* Ni4TiGeO8 (space group F-43m): r²SCAN+U volume of the unit cell 571.2 Å³, number of formula units Z 4, volume per atom 10.20 Å³
* Li3Al2 (space group R-3m): r²SCAN unit cell volume (hexagonal axes) 242.9 Å³, number of formula units Z 3
* SrZrO3 (space group Amm2): GGA-PBE volume of the conventional unit cell 146.1 Å³, number of atoms in the cell 10
* La2AgCu3 (space group Pmm2): PET-OMat-S (machine-learned potential) unit cell volume (Z = 1) 131.4 Å³, volume per atom 21.90 Å³
* Sn6TeS2Se3 (space group Cm): PET-OMAD-S (machine-learned potential) unit-cell volume 647.8 Å³, number of formula units Z 2
* Co4SiO7 (space group P63): PBE+U volume of the conventional unit cell 247.9 Å³, number of formula units Z 2
* In2GaBi3 (space group I-4m2): GGA-PBEsol unit cell volume 429.8 Å³, number of atoms in the cell 12
* GaBN2 (space group P-4m2): r²SCAN50 unit cell volume (4 atoms) 32.62 Å³
* LaCu3O6 (space group Imma): r²SCAN unit cell volume 507.2 Å³, number of atoms in the cell 40
* CuGaTe2 (space group P4/mmm): PET-OMat-S (machine-learned potential) volume of the conventional unit cell 92.48 Å³, number of atoms in the cell 4
* ordered GaP0.8Sb0.2 (space group I-4m2): GFN1-xTB (tight binding) volume of the unit cell (20 atoms) 473.5 Å³, volume per atom 23.68 Å³
* B2 CoTi (space group Pm-3m): GGA-PBE (remark: doubtful) unit cell volume 26.26 Å³, number of atoms in the cell 2
* LaScGe (space group I4/mmm): GGA-PBEsol volume of the conventional unit cell (Z = 4) 297.5 Å³, volume per atom 24.79 Å³
* In2GaAs3 (space group Cm): SevenNet-l3i5 (machine-learned potential) unit-cell volume (12 atoms) 331.7 Å³, volume per atom 27.65 Å³
* Li2RhScO4 (space group P-3m1): optB88-vdW cell volume (Z = 1) 98.06 Å³
* C15 ScAl2 (space group Fd-3m): r²SCAN cell volume V 430.8 Å³, number of atoms in the cell 24, volume per atom 17.95 Å³
* cubic perovskite CaSnO3 (space group Pm-3m): OFR2 unit-cell volume (5 atoms) 64.93 Å³
* Ca2Al2O5 (space group Ima2): HSE volume of the conventional unit cell 406.1 Å³, number of atoms in the cell 36
* YBiSbO4Br (space group I4/mmm): PET-OMat-S (machine-learned potential) unit cell volume 552.4 Å³, number of formula units Z 4
* Ba2As2O7 (space group Imma): SevenNet-l3i5 (machine-learned potential) cell volume 601.7 Å³, number of atoms in the cell 44, volume per atom 13.67 Å³
* Cs2AuCl (space group R3m): r²SCAN volume of the conventional unit cell (hexagonal axes) 541.3 Å³, number of atoms in the cell 12
* Hf2V3Ni (space group R-3m): HSE conventional cell volume (hexagonal axes) 278.2 Å³, number of atoms in the cell 18, volume per atom 15.45 Å³
* Co3Pt (space group Pmmn): r²SCAN volume of the conventional unit cell (8 atoms) 95.92 Å³
* matlockite-type PbFBr: PET-MAD-S 1.6 (machine-learned potential) unit cell volume (Z = 2) 135.0 Å³